{"compound": "Cr3Ge", "space_group": "No. 223", "method": "DFT-PBE", "conventional cell volume [Å³]": 96.15, "number of atoms in the cell": 8, "volume per atom [Å³]": 12.02}
{"compound": "CoNi3Si2", "space_group": "Ibam", "method": "DFT (r2SCAN)", "volume of the conventional unit cell [Å³]": 269.8, "number of formula units Z": 4}
{"compound": "Zn3Ga", "space_group": "No. 11", "method": "DFT (r2SCAN)", "unit cell volume (8 atoms) [Å³]": 124.8}
{"compound": "CaBi2", "space_group": "No. 63", "method": "DFT-PBEsol", "unit cell volume (Z = 4) [Å³]": 358.2, "volume per atom [Å³]": 29.85}
{"compound": "LiLu2NbO6", "space_group": "No. 14", "method": "DFT (r2SCAN)", "unit cell volume [Å³]": 231.2, "number of atoms in the cell": 20}
{"compound": "alpha-cristobalite-like carbon dioxide", "method": "DFT (LDA)", "unit cell volume [Å³]": 87.02, "number of atoms in the cell": 12, "volume per atom [Å³]": 7.252}
{"compound": "AgCl", "space_group": "F-43m", "method": "DFT-PBEsol", "unit-cell volume (Z = 4) [Å³]": 204.1}
{"compound": "In2S2Se", "space_group": "No. 9", "method": "HISS+SOC", "volume of the conventional unit cell [Å³]": 560.0, "number of atoms in the cell": 20, "volume per atom [Å³]": 28.00}
{"compound": "Rb8Au2O3", "space_group": "No. 12", "method": "r2SCAN+rVV10", "conventional cell volume (Z = 2) [Å³]": 910.0, "volume per atom [Å³]": 35.00}
{"compound": "C24H32CdN4O14S2", "space_group": "No. 2", "method": "r2SCAN+rVV10", "conventional cell volume [Å³]": 733.8, "number of atoms in the cell": 77}
{"compound": "Sc6Al2NO", "space_group": "No. 225", "method": "SCAN", "unit cell volume [Å³]": 675.6, "number of atoms in the cell": 40}
{"compound": "CuScTe2", "space_group": "No. 122", "method": "DFT (r2SCAN)", "cell volume V [Å³]": 486.2, "number of formula units Z": 4}
{"compound": "Pt2AuPd5", "space_group": "No. 139", "method": "DFT (r2SCAN)", "volume of the conventional unit cell [Å³]": 245.4, "number of atoms in the cell": 16}
{"compound": "NdRu3B2", "space_group": "No. 191", "method": "DFT (r2SCAN)", "unit cell volume [Å³]": 80.46, "number of formula units Z": 1}
{"compound": "WO2I2", "space_group": "Imm2", "method": "r2SCAN+rVV10", "volume of the conventional unit cell (10 atoms) [Å³]": 245.1}
{"compound": "Nb3MnP4", "space_group": "No. 187", "method": "r2SCAN+rVV10", "cell volume (Z = 2) [Å³]": 249.9, "volume per atom [Å³]": 15.62}